Computed values

* R-3c LaAlO3(01-12) on Cmc21 K2S3(010): r2SCAN+rVV10 shortest interfacial contact distance 2.59 Å
* NiIrSb2 (Pnnm, orthorhombic), (111)-oriented surface, spin-restricted: r2SCAN+rVV10 work function Φ 4.7 eV
* CdGeO3 perovskite, temperature: 300, bands: hse06, carriers: electrons, doping: 19: AMSET (r2SCAN's bands fitted to HSE06's, with spin-orbit coupling) electron mobility at 300 K (AMSET) 270 cm²/Vs, second-best-axis μn at 300 K computed with AMSET 269 cm²/Vs, POP share of the total electron scattering rate at 300 K (pure crystal) 95 %, 1/τ_POP (electrons, pure crystal, 300 K) 25.9 per ps, μe (n = 10¹⁹ cm⁻³, 300 K, AMSET) 216 cm²/Vs, electrical conductivity σ calculated with AMSET for 10¹⁹ cm⁻³ electron doping at 300 K 345 S/cm
* SnGe3 (Cm, monoclinic): HSE average volume per atom 26 Å^3/atom
* Ag2GeS3 (Cmc2_1, orthorhombic): HSE06 + spin-orbit coupling relaxation-time-normalized electrical conductivity of the undoped crystal parallel to the a axis at 900 K 0.00022 ×10¹⁸ per Ω m s, undoped electrical conductivity over relaxation time along the b axis at 900 K 0.00022 ×10¹⁸ per Ω m s, undoped electrical conductivity over relaxation time along the c axis at 900 K 0.00033 ×10¹⁸ per Ω m s
* Ta2NbWSe8 (Pmm2, orthorhombic), (010) plane strained biaxially by +3%: TM D(E) averaged from about 0.4 eV below to about 0.4 eV above EF 0.589 states/eV per atom
* Na3Ba2YbBiSb2 (Amm2): r2SCAN + spin-orbit coupling SOC-corrected r2SCAN band gap 0.00 eV
* hafnon (HfSiO4), complex formed by a H interstitial and N on the O site: HSE (remark: N_O–H_i(+6) may not be converged; the host may rearrange around N_O–H_i(+6); N_O(+5) may not be converged; the host may rearrange around N_O(+5)) pair binding energy (N_O⁵⁺ + H_i¹⁺ → (N_O-H_i)⁶⁺, positive means attraction) -1.07 eV